{"compound": "BaMn(BO3)2", "space_group": "R-3", "system": "at 300 K", "method": "r2SCAN+U", "cubic anharmonic force as a percentage of the harmonic force at classical thermal displacements": 14, "4ph percentage of the scattering rate of heat-carrying modes": 10, "percentage of lattice thermal conductivity from wave-like tunnelling": 4}
{"compound": "α-CdP2", "system": "at 600 K", "method": "DFT (r2SCAN)", "cubic anharmonic force as a percentage of the harmonic force at classical thermal displacements": 25, "4ph percentage of the scattering rate of heat-carrying modes": 17, "percentage of lattice thermal conductivity from wave-like tunnelling": 2}
{"compound": "TlF3", "space_group": "Pnma, #62", "system": "at 300 K", "method": "DFT (r2SCAN)", "cubic anharmonic force as a percentage of the harmonic force at classical thermal displacements": 19, "4ph percentage of the scattering rate of heat-carrying modes": 11, "percentage of lattice thermal conductivity from wave-like tunnelling": 20}
{"compound": "Ca2TiSn2O8", "space_group": "C2/m, #12", "system": "at 600 K", "method": "DFT (r2SCAN)", "cubic anharmonic force as a percentage of the harmonic force at classical thermal displacements": 22, "4ph percentage of the scattering rate of heat-carrying modes": 9, "percentage of lattice thermal conductivity from wave-like tunnelling": 17}